When Ca2Pt4Zn3Ga [P-4m2] is calculated with r2SCAN meta-GGA, the energy above hull (E_hull) is 38 meV atom⁻¹, the E_coh per atom is 4.22 eV per atom, the N(E_F) is 0.33 per eV per atom, the γ_band is 7.7 mJ/(mol K²), the mass density is 10.12 g/cm3 and the formation energy per atom including spin-orbit coupling is -0.777 eV per atom.

We ran r2SCAN meta-GGA on Cr₄GeSe₈ [F4̄3m] and found that its energy above hull (E_hull) is 14 meV atom⁻¹, its E_coh per atom is 3.63 eV per atom, its N(E_F) is 0.06 per eV per atom, its γ_band is 1.7 mJ/(mol K²) and its mass density is 5.25 g/cm3.